DFT results

| crystal | symmetry | functional | result |
|---|---|---|---|
| tetragonal ordered Ba₀.₅Sr₀.₅Co₂P₄ | P4/mmm, #123 | LAK | reflectance at 589 nm 43.12 %; RI at 589 nm 2.876; extinction coefficient at 589 nm 2.281; RI at 193 nm 2.111; extinction coefficient at 193 nm 1.706 |
| monoclinic HfZrTiNi₂Pd₂As₄ | Pm, #6 | r²SCAN | plasma energy ħω_p 0.97 eV; v_F,rms 2.18 ×10⁵ m/s; ρ_0 × λ 127 ×10⁻¹⁶ Ω m²; smallest intraband plasma frequency 0.76 eV; Drude plasma energy (maximum over directions) 1.10 eV; ρ × λ (best axis) 101 ×10⁻¹⁶ Ω m² |
| Y3Mg3CuAuAl | P-6 | r²SCAN | principal EFG component V_zz at the Y site 4.76 ×10²¹ V/m²; asymmetry parameter of the electric field gradient at Y 0.09; principal EFG component V_zz at the Mg site -0.18 ×10²¹ V/m²; asymmetry parameter of the electric field gradient at Mg 0.96; unsigned quadrupole coupling constant (QCC) of Mg 0.881 MHz; Mg NQR frequency ν_NQR (highest line) 0.235 MHz |
| trolleite (Al₄(PO₄)₃(OH)₃) | - | r²SCAN | O 2p electron count per atom (filled states) 5.1; centroid of the occupied O 2p PDOS (E_VBM = 0) -3.11 eV |